triclinic Zr₃Ca₅Ge₆SiTeO₂₈ (space group P1, triclinic) by DFT (r2SCAN) → electronic permittivity by r2SCAN 3.91